Calculated properties

Formula, Symmetry, Case, Theory, Remark, Result
osmium(0001) on top of niobium disilicide (0001), -, -, r2SCAN+rVV10, -, ideal work of separation (W_sep) 5.64 J/m²; minimum interfacial distance 2.42 Å; CPD 1.35 eV
Ag2CF6O2Ru, P-1, -, r²SCAN, the magnetic order is undecided, magnetization M 0.17 μB per atom
Cl8CsRb2W, P-1, -, r2SCAN+U+rVV10, -, mh* along [110] 2.5 m_0; hole effective mass along a direction 13° from [1−1−1] 15 m_0
AlFe6Ge, R-3m, "double counting: fixed, bands: pbesol, kelvin: 600", PBEsol+DMFT at 600 K with a fixed double counting, -, magnetic-ion share of the DMFT DOS at the gap edge where that share is smaller (0 if gapless or if a wide band sets the gap) 0.00 %; mean persistent Fe moment (DMFT) 1.44 Bohr magnetons